| Crystal | Symmetry | Functional | Remark | Result |
|---|---|---|---|---|
| Fe7GaN8 | #216 | r²SCAN | - | net moment per formula unit 0.00 μB |
| RbCuPdSe5 | P21/m | r²SCAN+rVV10 | - | magnetic moment 0.00 μB/formula unit |
| Mn4Ni5 | #139 | HSE06 | not the ground state | total magnetic moment per formula unit 19.78 μB |
| LiGaAl | #187 | PBEsol | - | magnetic moment per formula unit 0.00 μB |
| KZnCoF6 | #12 | PBE+U | - | net moment per formula unit 0.00 μB |
| SrCrIrP2 | I-4m2 | r²SCAN | - | magnetic moment per formula unit 0.00 μB |
| Al6MoWCo4 | #139 | AM05 | - | magnetic moment 0.00 μB/formula unit |
| Fe3(OH)Cl5 | P31m | r²SCAN+rVV10 | - | net moment per formula unit 0.00 μB |
| perovskite cadmium hafnate | - | r²SCAN | - | magnetic moment 0.00 μB per formula unit |
| NaV2O5 | #12 | r²SCAN | - | magnetic moment per formula unit 0.00 μB |
| Fe3Si4O10(OH)2 | P1 | r²SCAN+U+rVV10 | the magnetic order is undecided | magnetic moment 12.00 μB/formula unit |
| YNi3Si2 | #191 | r²SCAN | - | magnetic moment per formula unit 0.77 μB |
| Ba2BiV2O7(PO4) | #14 | r²SCAN | - | magnetic moment 0.00 μB/formula unit |
| Ti2ZrMoSe8 | #10 | rVV10 | another spin order may be lower | total spin moment per formula unit 0.91 μB |
| LuRe2FeO8 | #13 | r²SCAN | - | net magnetic moment 0.00 μB per formula unit |
| LiCdWF8 | #82 | r²SCAN+U | - | total magnetic moment per formula unit 1.00 μB |